With DFT (r2SCAN), we obtain for Pt₃Ti₂Mg₂ (R3m) an ε′(633 nm) of -5.9 and an ε_2 at 633 nm of 20.

With DFT (r2SCAN), we obtain for Ag₃RuSc₂ (P4/mmm) an interband contribution to ε_2 at 0.5 eV of 48, an interband contribution to ε_2 at 0.75 eV of 57, an interband contribution to ε_2 at 1 eV of 33, an interband contribution to ε_2 at 1.25 eV of 27, an interband contribution to ε_2 at 1.5 eV of 20 and an interband contribution to ε_2 at 2 eV of 14.

With PBEsol with spin–orbit coupling, we obtain for Y2Au3GaAl4 (P-4m2) a room-temperature resistivity of 21.0 μΩ cm.

With DFT (r2SCAN), we obtain for ordered Zr₀.₅Ti₁.₅As (I4mm) a lightness (L*) of 76, an a* of 2, a b* of 4 and a C* (CIELAB color) of 5.